DFT results

* tetragonal Sc2Ni9Cu in P4/mmm, no. 123: r2SCAN meta-GGA total magnetic moment per atom 0.27 μB per atom
* rhombohedral Pd2CuAu in R-3m, no. 166: r2SCAN meta-GGA average QTAIM charge of Pd -0.10 e, average QTAIM charge of Cu 0.25 e, average QTAIM charge of Au -0.05 e
* orthorhombic RhPd2Al4 in Cmmm, no. 65: r2SCAN meta-GGA average Bader volume per Rh atom 27.2 Å3, average Bader volume per Pd atom 24.7 Å3, average Bader volume per Al atom 7.4 Å3
* rhombohedral Bi6SbO12 in R-3, no. 148: r2SCAN meta-GGA density of states at the Fermi energy including spin-orbit interaction 0.49 per eV per atom
* half-Heusler HfRhSb, (110) slab, outermost layer HfRhSb, subsurface HfRhSb, from the bulk band edges: HSE06 hybrid DFT surface ionisation energy 4.31 eV
* monoclinic BaSrTaN3 in C2/c, no. 15: HSE06 hybrid DFT optical dielectric constant 5.93, refr. index 2.44, refractive index anisotropy (Δn) 0.255, R (below E_g) 0.175, electronic polarizability volume 15.6 Å³ per formula unit
* orthorhombic GaPO4 in C2221, no. 20: r2SCAN meta-GGA electron effective mass 0.53 m_0
* orthorhombic Ba3TaN3 in Cmcm, no. 63: DFT (PBEsol) lowest zone-centre optic mode frequency (negative when imaginary) -60.10 cm-1
* orthorhombic InBrCl2 in Cccm, no. 66: r2SCAN+rVV10 electron effective mass 0.48 m_0
* tetragonal Ca2Pt4Al3Ge in P-4m2, no. 115: r2SCAN meta-GGA Re(ε) at 633 nm -8.1, imaginary part of the relative permittivity at 633 nm 15
* hexagonal Sr3Rh(CN)3 in P63/m, no. 176, temperature: 300, mass of: Rh, mass: 58.9: Boltzmann equation in r2SCAN, with Rh's mass set to 58.9 wave-like tunneling fraction of the lattice thermal conductivity at room temperature from the Boltzmann transport equation in r2SCAN with the mass of one element altered 15.00 %, four-phonon scattering fraction for heat-carrying modes at room temperature from the Boltzmann transport equation with r2SCAN and an altered atomic mass for one element 28.0 %, mean free path above which phonons carry half of the heat at room temperature (Boltzmann transport equation, r²SCAN, altered mass for one element) 20.3 nm, lattice thermal conductivity along the a axis at room temperature from the Boltzmann transport equation in r2SCAN with the atomic mass of one element changed 1.43 W m-1 K-1, b-axis lattice thermal conductivity at room temperature (BTE, r2SCAN) with the atomic mass of one element changed 1.43 W m-1 K-1, κ_L along c at room temperature (r2SCAN BTE, mass of one atomic species changed) 2.55 W m-1 K-1
* monoclinic Ba2SnGeN in P21/m, no. 11, Sn-119 Moessbauer spectrometry: r2SCAN+rVV10 Sn Mössbauer isomer shift with respect to CaSnO3 or SnO2 2.12 mm/s, QS(Sn) 1.60 mm/s, principal component of the electric field gradient at the tin site -17.5 ×10²¹ V/m², η of the EFG at Sn 0.81
* monoclinic Sr2Sb2O2S3 in C2/m, no. 12, conduction-band electrons: HSE06 + spin-orbit coupling Seebeck coefficient at room temperature and a carrier concentration of 1e+18 cm⁻³ -468 uV/K, Seebeck coefficient at room temperature and a carrier concentration of 1e+19 cm⁻³ -278 uV/K, Seebeck coefficient at room temperature and a carrier concentration of 1e+20 cm⁻³ -133 uV/K, Seebeck coefficient at room temperature and a carrier concentration of 1e+21 cm⁻³ -32 uV/K
* ceria (CeO2) in Fm-3m, +0.5% biaxial strain in the (111) plane: PET-OMat-S+D3(BJ) (machine-learned potential) lowest zone-centre optic mode frequency (negative when imaginary) 269.9 cm-1, lattice thermal conductivity (κ_xx + κ_yy + κ_zz)/3 at room temperature 13.75 W m-1 K-1, 300 K lattice thermal conductivity (LTC) transverse to the c axis 13.42 W m-1 K-1, c-axis component of the lattice thermal conductivity tensor at room temperature 14.41 W m-1 K-1, mean κ_lat of the monoisotopic crystal at room temperature 13.77 W m-1 K-1; vs expt.: unstrained CeO2 (Fm-3m): thermal conductivity 12 W/(m K) (ceramic, 300 K), thermal conductivity 11.5 W/(m K) (ceramic, 310.9 K, bulk density 6.20 g/cm3)
* orthorhombic MoO3 (100) on a tetragonal SnO (001) substrate: r2SCAN+rVV10 with HSE06 band edges barrier height for holes going from MoO3 to SnO -2.58 eV, barrier height for electrons going from SnO to MoO3 0.38 eV
* tetragonal BaZnGaAl2 in I4mm, no. 107: r2SCAN meta-GGA principal component of the electric field gradient at the barium site 4.09 ×10²¹ V/m², η of the EFG at Ba 0.00, modulus of the barium nuclear quadrupole coupling e²Qq/h 23.3 MHz, highest ν_NQR(Ba) 11.7 MHz, principal component of the electric field gradient at the zinc site -0.35 ×10²¹ V/m², η of the EFG at Zn 0.00